Computed values

Be3P2 (space group P63/mmc)
functional: PBEsol
unit cell volume (10 atoms): 134.3 Å³

MgCd5Te5S (space group Cm)
functional: r2SCAN
cell volume V (24 atoms): 657.0 Å³

Mg2SSe (space group P3m1)
functional: PET-MAD-S 1.6 (machine-learned potential)
unit cell volume: 195.9 Å³
number of atoms in the cell: 8

Cu4ScMg (space group F-43m)
functional: r2SCAN
unit-cell volume: 343.3 Å³
number of atoms in the cell: 24